Calculated properties

crystal	symmetry	theory	calculated bandgap difference (lowest direct − fundamental, DD-RSH-CAM) [eV]
La2S3	Pnma, no. 62	DD-RSH-CAM with spin-orbit coupling	0.00